Calculated properties

formula  space group  case  method  isochoric heat capacity [MJ/(m³ K)]
PdNa2C2  P-3m1  absolute temperature 300 K  DFT-r2SCAN  1.91
Li2Mn(SO4)2  P21/c  at 300 K  r2SCAN+U  2.25